At the DFT-r2SCAN level, HfFeSi (P$\bar{6}$2m) shows an average volume per atom of 15 Å^3/atom.
According to DFT-r2SCAN, TiNi$_{12}$Sn$_3$ (P4/mmm) has an average volume per atom of 12 Å^3/atom.
According to DFT-PBEsol, KSnH (Ama2) (-2% biaxial strain in the (001) plane) has an average volume per atom of 26 Å^3/atom.
According to DFT-PBEsol, InGa$_3$PSb$_3$ (Amm2) (+3% biaxial strain in the (100) plane) has an average volume per atom of 29 Å^3/atom.